Calculated properties

ordered GeSe$_{0.4}$Te$_{0.6}$ (space group R$\bar{3}$m) by TPSS => unit cell volume (hexagonal axes) 753.7 Å³, number of atoms in the cell 30
V$_{5}$Cr$_{4}$Zn (space group P4/mmm) by r2SCAN => unit cell volume 129.5 Å³, number of atoms in the cell 10, volume per atom 12.95 Å³
TbPd2P2 (space group I4/mmm) by r2SCAN => unit cell volume (10 atoms) 164.6 Å³
ordered CuInS$_{0.5}$Te$_{0.5}$Se (space group C2) by PBE => unit-cell volume 412.4 Å³, number of atoms in the cell 16, volume per atom 25.77 Å³
Ta$_{9}$W$_{6}$TlIn$_{2}$ (space group Cmcm) by r2SCAN => unit cell volume (72 atoms) 1356 Å³
Cu$_{2}$CdSiSe$_{2}$Te$_{2}$ (space group C2) by LDA => unit cell volume 386.4 Å³, number of atoms in the cell 16
ordered Cd$_{0.75}$Hg$_{0.25}$Se (space group Amm2) by WC => conventional cell volume 448.8 Å³, number of atoms in the cell 16
InSbTe4 (space group C2/m) by r2SCAN+rVV10 => volume of the unit cell 373.3 Å³, number of atoms in the cell 12